Simulation summary

MgZn3Te4 [P-43m], +3% biaxial strain in the (110) plane, other dimensions held / DFT-r2SCAN (remark: without LO-TO splitting) / highest-frequency Γ mode without LO–TO splitting: 246 cm-1